First-principles data

r2SCAN+rVV10 run on Mn2Se2S (space group R-3m) finished: K_0 = 42 GPa
LDA run on F (space group Cmce) (remark: doubtful: it relaxed to a cell whose proportions differ from the given one's by over 8%) finished: softest optical mode frequency at q = 0 (negative if unstable) = 58.64 cm-1